Simulation summary

## L12 Pt3Pb (Pm-3m), hole transport
HSE06 + spin-orbit coupling results
maximum power factor per unit relaxation time (PF/τ) at 300 K: 14 ×10¹⁰ W/(m K² s)
maximum power factor per unit relaxation time (PF/τ) at 600 K: 28 ×10¹⁰ W/(m K² s)
maximum power factor per unit relaxation time (PF/τ) at 900 K: 28 ×10¹⁰ W/(m K² s)

## tetragonal Cs3TiF7 (P4/mbm), hole transport
r²SCAN + spin-orbit coupling results
maximum power factor per unit relaxation time (PF/τ) at 600 K: 36 ×10¹⁰ W/(m K² s)
maximum power factor per unit relaxation time (PF/τ) at 900 K: 36 ×10¹⁰ W/(m K² s)

## tetragonal CaAgO2 (P4/mmm)
DFT-PBEsol results
atomic volume: 13 Å^3/atom

## P63/mmc AuSn(10-10) on I4/mmm Sr3Ti2O7(001)
r²SCAN+rVV10 results
remark: this method failed a lab check: work of separation
work of separation: 0.747 J/m²